According to PBE+U, MgEu2BSi2 (#70) has a volume of the unit cell of 2117 Å³ and a number of formula units Z of 16.
According to MACE-MPA-0 (machine-learned potential), Ti3NbCo4Si4 (#6) has a unit cell volume (Z = 1) of 174.4 Å³.
At the r²SCAN level, Sn3SeTe2 (P-3m1) shows a volume of the conventional unit cell of 182.4 Å³, a number of formula units Z of 1 and a volume per atom of 30.40 Å³.
According to optB86b-vdW, RuCoSi4 (#166) has a unit cell volume (hexagonal axes, 18 atoms) of 249.6 Å³.
According to r2SCAN+rVV10, In2Ga4S9 (P-4n2) has a volume of the unit cell of 693.3 Å³, a number of formula units Z of 2 and a volume per atom of 23.11 Å³.
At the r²SCAN level, SrCP2 (#166) shows a conventional cell volume (hexagonal axes) of 370.0 Å³ and a number of formula units Z of 3.
At the TPSS level, NbPd5Zn (#123) shows a volume of the unit cell of 109.6 Å³, a number of atoms in the cell of 7 and a volume per atom of 15.66 Å³.
According to PBEsol, Hg2SeS (#115) has a unit cell volume (4 atoms) of 108.6 Å³ and a volume per atom of 27.14 Å³.
At the vdW-DF-cx level, Mo2Os2N (P-6m2) shows a unit cell volume (10 atoms) of 126.4 Å³.
At the r²SCAN level, NaAg3HfS4 (#215) shows a unit-cell volume of 227.8 Å³ and a number of atoms in the cell of 9.
At the mBEEF level, Pb2SnSSe2 (Imm2) shows a cell volume V of 339.6 Å³ and a number of formula units Z of 2.
At the MACE-MPA-0+D3(BJ) (machine-learned potential) level, YTaO4 (yttrium tantalate) (#12) shows a unit-cell volume (Z = 4) of 370.9 Å³.
According to GFN1-xTB (tight binding), alpha-titanium (#194) has a volume of the unit cell of 36.52 Å³ and a number of atoms in the cell of 2.
According to MACE-MPA-0 (machine-learned potential), LaY3Bi2AsTe (#12) has a unit cell volume (32 atoms) of 978.0 Å³ and a volume per atom of 30.56 Å³.
According to PET-OMat-S (machine-learned potential), NbSe (niobium monoselenide) (#221) has a unit cell volume of 130.2 Å³ and a number of atoms in the cell of 6.
According to PBE+D3(BJ), Ti2Cl3Br3 (#6) has a unit cell volume of 415.3 Å³ and a number of atoms in the cell of 16.